Calculations on TlSe-type GaInTe2 with r2SCAN+rVV10 (remark: with spin-orbit coupling) yield a formation energy ΔE_cp relative to the most competing phases of 82 meV/atom. With r2SCAN meta-GGA, we obtain for trigonal Al2RhZn (space group P-3m1) a formation energy ΔE_cp relative to the most competing phases of 12 meV/atom and an electronic DOS g(E_F) of 0.24 per eV per atom. Calculations on La2YFe4Rh2Si6 (space group I4/mmm) with r2SCAN meta-GGA yield a formation energy ΔE_cp relative to the most competing phases of 32 meV/atom and an electronic DOS g(E_F) of 0.39 per eV per atom. With r2SCAN meta-GGA, we obtain for cubic BCa2Pt6 (space group Fm-3m) (remark: with spin-orbit coupling) a formation energy ΔE_cp relative to the most competing phases of 43 meV/atom. With r2SCAN+U, we obtain for monoclinic Cu3K5O4 (space group P21) a formation energy ΔE_cp relative to the most competing phases of 31 meV/atom. Calculations on As6S5 (space group P1) with r2SCAN+rVV10 yield a formation energy ΔE_cp relative to the most competing phases of 24 meV/atom. Calculations on triclinic CuMg8Mn7O24 (space group P-1) with r2SCAN+U yield a formation energy ΔE_cp relative to the most competing phases of 53 meV/atom and an electronic DOS g(E_F) of 0.22 per eV per atom. Calculations on orthorhombic Cs3CuPoSiTe3 (space group P212121) with HSE06 hybrid DFT (remark: with spin-orbit coupling) yield a formation energy ΔE_cp relative to the most competing phases of 45 meV/atom. Calculations on tetragonal Fr2HgO2 (space group I4/mmm) with r2SCAN meta-GGA yield a formation energy ΔE_cp relative to the most competing phases of -248 meV/atom. With r2SCAN+rVV10, we obtain for hexagonal Ge2Pd6Te (space group P-62c) a formation energy ΔE_cp relative to the most competing phases of 51 meV/atom and an electronic DOS g(E_F) of 0.42 per eV per atom. With r2SCAN meta-GGA, we obtain for TaCr2C2P (space group P63/mmc) a formation energy ΔE_cp relative to the most competing phases of 37 meV/atom. Calculations on monoclinic O17Pb12 (space group P2/m) with r2SCAN meta-GGA yield a formation energy ΔE_cp relative to the most competing phases of 14 meV/atom.